First-principles data

DFT (r2SCAN) gives CaLaGa3S7 (P2_1) (remark: signs depend on the cell's orientation) a second-order non-linear optical coefficient d22 of -3.01 pm/V, a second-order non-linear optical coefficient d23 of 2.31 pm/V, a second-order non-linear optical coefficient d14 of -1.77 pm/V and a second-order non-linear optical coefficient d16 of -0.39 pm/V.
DFT (r2SCAN) gives BiAlSe3 (Ama2) (remark: signs depend on the cell's orientation) a second-order non-linear optical coefficient d32 of 19.6 pm/V, a second-order non-linear optical coefficient d33 of -16.5 pm/V and a second-order non-linear optical coefficient d31 of 4.11 pm/V.
DFT (r2SCAN) predicts that Na3VOS3 (Cmc2_1) (remark: signs depend on the cell's orientation) has a second-order non-linear optical coefficient d31 of 6.48 pm/V, a second-order non-linear optical coefficient d32 of 4.27 pm/V and a second-order non-linear optical coefficient d33 of -2.21 pm/V.
DFT (r2SCAN) gives DyAgTe2 (P-42_1m) (remark: signs depend on the cell's orientation) a second-order non-linear optical coefficient d14 of -3.14 pm/V.
DFT (r2SCAN) gives Nowotny–Juza LiZnN (remark: signs depend on the cell's orientation) a second-order non-linear optical coefficient d14 of -24.5 pm/V.
DFT (r2SCAN) predicts that LaY15O24 (C2) (remark: signs depend on the cell's orientation) has a second-order non-linear optical coefficient d16 of 0.28 pm/V, a second-order non-linear optical coefficient d23 of -0.07 pm/V, a second-order non-linear optical coefficient d22 of -0.06 pm/V and a second-order non-linear optical coefficient d14 of -0.01 pm/V.
DFT (r2SCAN) gives BaSc2O(BO3)2 (R32) (remark: signs depend on the cell's orientation) a second-order non-linear optical coefficient d11 of 2.75 pm/V.
DFT (r2SCAN) predicts that BiO(NO3) (Aem2) (remark: signs depend on the cell's orientation) has a second-order non-linear optical coefficient d31 of 2.61 pm/V, a second-order non-linear optical coefficient d32 of -1.69 pm/V and a second-order non-linear optical coefficient d33 of -1.38 pm/V.
DFT (r2SCAN) predicts that YTa(PO4)2(SO4) (Cc) (remark: signs depend on the cell's orientation) has a second-order non-linear optical coefficient d33 of -1.41 pm/V, a second-order non-linear optical coefficient d31 of 1.34 pm/V, a second-order non-linear optical coefficient d11 of 1.21 pm/V, a second-order non-linear optical coefficient d12 of -1.19 pm/V, a second-order non-linear optical coefficient d13 of -0.62 pm/V and a second-order non-linear optical coefficient d32 of 0.23 pm/V.
DFT (r2SCAN) gives CaZnO2 (Pna21) (remark: signs depend on the cell's orientation) a second-order non-linear optical coefficient d33 of -3.99 pm/V, a second-order non-linear optical coefficient d31 of -0.63 pm/V and a second-order non-linear optical coefficient d32 of -0.32 pm/V.
DFT (r2SCAN) gives SrGe4O9 (P321) (remark: signs depend on the cell's orientation) a second-order non-linear optical coefficient d11 of -0.15 pm/V.
DFT (r2SCAN) gives Y3Ga5SnO14 (P321) (remark: signs depend on the cell's orientation) a second-order non-linear optical coefficient d11 of -2.34 pm/V.